## Al7S10 (R32, no. 155), (10-10) slab, terminated by S (out of Al3S), with half a plane of S, Al (out of AlS), AlS2, S, S (out of AlS), half a plane of S, 3 Al (out of Al3S) and S beneath, from the bulk band edges
DFT (r2SCAN) results
E_vac − E_VBM: 6.67 eV

## cubic PbZrO3, (100) slab
DFT (r2SCAN) results
E_vac − E_VBM: 5.48 eV

## InAlVF6 (P312, no. 149), (2-1-14) slab, F-terminated, with InAlVF4 beneath, from the bulk band edges
hybrid DFT (HSE06) results
E_vac − E_VBM: 5.36 eV

## TeBr (C2/m, no. 12), (001) slab
r2SCAN+rVV10 results
E_vac − E_VBM: 6.52 eV